First-principles data

compound, symmetry, system, method, remark, result
Cu2SiSe2S, Cmc2_1, -, r²SCAN + SOC, "The undoped crystal's own electrons and holes change the coefficient by 10 μV/K or more up to 10¹⁸ per cm³ at 900 K, and the second set's often at heavier doping and lower temperature too. Those values hang on the gap, and on giving electrons and holes the same relaxation time. r2SCAN usually makes a gap too narrow. HSE06 gives these bands a gap of 1.87 eV", undoped Seebeck coefficient at 600 K in the density-of-states scattering model -667 μV/K; undoped Seebeck coefficient at 900 K in the density-of-states scattering model -354 μV/K
NaGeNbO5, P2_1/c, -, hybrid DFT (HSE06), -, calculated energy band gap 4.9 eV
alpha-quartz-type GaAsO4, P3121, interstitial O, r²SCAN with HSE06 band edges, -, no. of unpaired e⁻ (charge +3) 1; no. of unpaired e⁻ (charge +2) 2; no. of unpaired e⁻ (charge 0) 0.00; no. of unpaired e⁻ (charge -1) 1; no. of unpaired e⁻ (charge -2) 0.00
Re2Sr3O9, R-3m, -, DFT (r2SCAN), -, "absorption cross section per particle volume (C_abs/V) for a small sphere immersed in water, 400 to 700 nm 0.72 μm²/μm³; absorption cross section per particle volume (C_abs/V) for a small sphere immersed in water, 700 to 1350 nm 29 μm²/μm³"
Sr2RhPdBi4, Amm2, -, r²SCAN+rVV10, -, Fermi-level density of states g(EF) in the presence of SOC 0.37 per eV per atom
ordered OsSi0.75Ge0.25, R3, -, DFT (PBEsol), -, Poisson's ratio (Hill) 0.340; polycrystalline longitudinal elastic wave velocity vl 4.900 km s⁻¹; polycrystalline shear wave velocity 2.415 km s⁻¹; θD from elastic constants 337.4 K
CsLiSnBr2Cl4, C2, -, DFT (PBEsol), -, mean electronic dielectric constant ε∞ 2.884; directionally averaged long-wavelength refractive index 1.698
AlRu2Sc, Fm-3m, (100) surface, DFT (r2SCAN), -, γ_surf 2.2 J/m^2
AuCrY2C, P4/mmm, -, DFT (r2SCAN), -, zz component of the Y electric-field-gradient tensor in its principal axis system -14.3 ×10²¹ V/m²; ηQ(Y) 0.21; zz component of the Cr electric-field-gradient tensor in its principal axis system -16.8 ×10²¹ V/m²; ηQ(Cr) 0.00; Cr quadrupolar coupling constant CQ (absolute value) 60.8 MHz; highest Cr NQR frequency 30.4 MHz
Pt6Zr3Y2Sb6, Cm, -, hybrid DFT (HSE06), -, calculated minimum direct band gap 1.52 eV; calculated band-gap energy (incl. SOC) 0.92 eV
Cu2MgGe, Cmcm, -, DFT (r2SCAN), -, Cu quadrupolar coupling constant CQ (absolute value) 11.7 MHz; highest Cu NQR frequency 5.87 MHz; zz component of the Ge electric-field-gradient tensor in its principal axis system 3.70 ×10²¹ V/m²; ηQ(Ge) 0.55; Ge quadrupolar coupling constant CQ (absolute value) 17.5 MHz; highest Ge NQR frequency 2.85 MHz
Cu3TeS3F, R3m, -, DFT (r2SCAN), -, calculated minimum direct band gap 0.96 eV; calculated band-gap energy (incl. SOC) 0.57 eV
AlFeCrTi, F-43m, -, DFT (r2SCAN), -, electron band mass 1.20 m0
UHgCsBr6, P-31c, -, r²SCAN+U, -, size of the spin moment per uranium atom with spin-orbit interaction included 1.17 μ_B
V3Cd2Ba2TlO12, I4_1/acd, -, hybrid DFT (HSE06), -, calculated minimum direct band gap 3.81 eV; calculated band-gap energy (incl. SOC) 3.79 eV
α-triphosphorus pentanitride, C2/c, "N monovacancy, 8f lattice site located at 0.13, 0.36, 0.19", r²SCAN with HSE06 band edges, further charges may be stable, (0/1+) donor level above the valence band 1.83 eV; (0/1+) donor level below the conduction band 3.23 eV; (1-/0) acceptor level above the valence band 2.54 eV; (1-/0) acceptor level below the conduction band 2.51 eV; (2-/1-) double acceptor level above the valence band 4.16 eV; (2-/1-) double acceptor level below the conduction band 0.90 eV